Computed values

Within r2SCAN+U, KMg4Mn6O15 (Im-3m) is found to have a field gradient's asymmetry (Mn) of 0.00, a quadrupole coupling size (Mn) of 14.7 MHz and a highest NQR line (Mn) of 4.40 MHz.
Within DFT-r2SCAN, MoNi3Pt (P-1) is found to have a field gradient's asymmetry (Mo) of 0.52.
Ag6OsF12 (R-3) was studied in DFT-r2SCAN, where its field gradient's asymmetry (Ag) equals 0.79.
Within DFT-r2SCAN, Mo2RhPd (P4/mmm) is found to have a field gradient's asymmetry (Pd) of 0.00, a quadrupole coupling size (Pd) of 11.9 MHz and a highest NQR line (Pd) of 3.58 MHz.
Within DFT-r2SCAN, Nb2FePt (P4/mmm) is found to have a field gradient's asymmetry (Nb) of 0.00, a field gradient Vzz (Fe) of -0.75 ×10²¹ V/m² and a field gradient's asymmetry (Fe) of 0.00.
Within DFT-r2SCAN, HfPt4Cu3 (I4/mmm) is found to have a field gradient's asymmetry (Hf) of 0.00.